Calculations on As1 Br1 F2 (Pca2<sub>1</sub>, #29) with r2SCAN+D4 yield a magnetic moment of 0.00 μ_B/atom.

With r2SCAN+rVV10, we obtain for Cd1 Fr1 Gd1 Te3 (Cmcm, #63) a magnetic moment of 0.00 μ_B/atom.

With r2SCAN meta-GGA, we obtain for Cu2 Ga2 Sr3 (Pbcm, #57) a magnetic moment of 0.03 μ_B/atom.

With r2SCAN meta-GGA, we obtain for Au1 Sn3 (Im-3, #204) a magnetic moment of 0.00 μ_B/atom.